| Crystal | Space group | System | measured | Functional | Remark | Result |
|---|---|---|---|---|---|---|
| triclinic ordered Hf0.875Ti0.125O2 | P1 | vacant Ti site | - | r2SCAN with HSE06 band edges | - | zero-phonon line (ZPL) for electron capture at q = -3 2.84 eV; relaxation energy E_rel (electron capture, initial charge -3) 1.50 eV; mean phonon energy Eph for capture of an electron by the -3 charge state 54 meV; lower bound to the Huang-Rhys S factor for electron capture at a centre in charge state -3 27.7; classical activation energy for non-radiative electron capture by a centre of charge -3 0.30 eV; emission maximum assuming radiative electron capture by a center of charge -3 1.34 eV |
| tetragonal NdOs2Si2 | I4/mmm | - | - | r2SCAN | - | avg. Bader vol. (Nd) 18.1 Å^3; avg. Bader vol. (Os) 21.6 Å^3; avg. Bader vol. (Si) 12.8 Å^3 |
| triclinic MgIn3Ga | P-1 | - | - | r2SCAN | - | shear modulus G 13.9 GPa; Young modulus 37.8 GPa; ν 0.36; ρ_calc 6.23 g cm⁻³; bulk modulus 43.2 GPa; A^U 1.3 |
| Ba3AlP3 | Cmce | - | - | r2SCAN | - | heat of formation -1.2 eV per atom |
| orthorhombic CuPtGaO4 | Imma | at a temperature of 300 K | - | r2SCAN | - | κL ∥ a (within one 100 nm grain) 4.5 W/(m K); single-grain lattice thermal conductivity κl (b axis, 100 nm grain) 5.4 W/(m K); single-grain lattice thermal conductivity κl (c axis, 100 nm grain) 3.8 W/(m K) |
| orthorhombic Cu3Ag2Sn | Amm2 | under uniaxial strain of +3.6% in the [100] direction | - | r2SCAN | - | cell parameter a 4.112 Å; b 4.015 Å; c-axis lattice parameter 11.15 Å; ρ_calc 9.473 g cm⁻³; average nearest-neighbor distance 2.635 Å; shortest bond length from Cu to its first coordination sphere 2.582 Å |
| Ti2TaC3 | Pnma | - | - | r2SCAN | - | Ti 3d partial density of states at the Fermi level per eV per Ti atom 0.37; Ta 5d partial density of states at the Fermi level per eV per Ta atom 0.30; C 2p partial density of states at the Fermi level per eV per C atom 0.14 |
| monoclinic CsAsS2 | C2/m | - | - | r2SCAN+rVV10 | - | ρ_calc 3.50 g cm⁻³; energy relative to the most stable decomposition products 34 meV atom⁻¹; cohesive energy Ec 3.29 eV per atom |
| rhombohedral CaAgSeI | R-3m | - | - | HSE06 | - | theoretical minimum direct band gap 2.55 eV; theoretical electronic band gap Eg with SOC included 2.40 eV; theoretical smallest direct gap including spin–orbit coupling (SOC) 2.40 eV |
| Ti0.72Al0.17Bi0.06Nb0.05O1.91 glass | - | - | - | r2SCAN+rVV10 | a learned potential made the glass | volumetric mass density 4.348 g cm⁻³; Young modulus 130.271 GPa; mean coordination of the cations 5.652; mean bond distance 1.968 Å; energy of formation ΔEf -3.158 eV per atom |
| pentlandite Co9S8 | - | - | band gap = 0 eV (metallic, no gap) | r2SCAN | - | theoretical Eg 0.0 eV |
| Ga0.22Sb0.36Te0.42 glass | - | - | - | r2SCAN with HSE06's shift | a learned potential made the glass; this method failed a lab check: Tauc gap, between like materials | theoretical Tauc-plot optical bandgap 0.621 eV |
| Au7In2Ga2 | C2/m | - | - | HSE12 | - | cell volume per atom 20 Å³/atom |
| Fr2IF | P4/nmm | - | - | r2SCAN+rVV10 shifted to the HSE06 gap | - | real part of the refractive index at 589 nm with the electric field perpendicular to c 1.74; refractive index nc at 589 nm 1.73 |
| triclinic C21H14ClFO2 | P-1 | - | - | r2SCAN+rVV10 shifted to the HSE06 gap | - | long-wavelength refractive index 1.87; optical dielectric constant 3.51; index of refraction at 589 nm 1.99; zero-frequency electronic birefringence Δn(0) 0.532; refractive-index anisotropy at 589 nm 0.710; reciprocal dispersive power 8.1 |
| orthorhombic SnB5O7F3 | Cmc2_1 | - | - | r2SCAN | - | second-order elastic constant C11 174 GPa; second-order elastic constant C12 9.5 GPa; second-order elastic constant C13 29.8 GPa; second-order elastic constant C22 63.6 GPa; second-order elastic constant C23 16.2 GPa; second-order elastic constant C33 59.2 GPa |